Simulation summary

According to MACE-MPA-0 (machine-learned potential), Ag3BiO4 in Aem2 (remark: doubtful) has a unit cell volume (Z = 4) of 490.7 Å³.
According to r²SCAN+rVV10, AlTiN2 in R-3m has a unit cell volume (hexagonal axes, Z = 3) of 106.6 Å³.
According to PET-MAD-S 1.6 (machine-learned potential), orthorhombic Ta₅CoRu₅Pt in Imm2 has a unit cell volume (Z = 2) of 366.4 Å³.
According to DFT (PBEsol), tetragonal NbRu₃Co₂Al₄ in P4mm has a unit cell volume of 130.6 Å³, a number of atoms in the cell of 10 and a volume per atom of 13.06 Å³.